| Compound | Symmetry | Theory | Electron occupation of the 2p subshell per carbon atom | Occupied C 2p band center relative to the valence band maximum [eV] | Electron occupation of the 2p subshell per oxygen atom | Occupied O 2p band center relative to the valence band maximum [eV] | Electron occupation of the 4p subshell per bromine atom | Occupied Br 4p band center relative to the valence band maximum [eV] |
|---|---|---|---|---|---|---|---|---|
| C12H14Br2N2O4Zn | P-1 | r2SCAN+rVV10 | 2.7 | -5.37 | 4.4 | -3.91 | 5.7 | -1.09 |